Computed values

methane (I-43m) by rVV10 (remark: doubtful: two programs disagree under rVV10) → conventional cell volume 89.89 Å³, number of atoms in the cell 10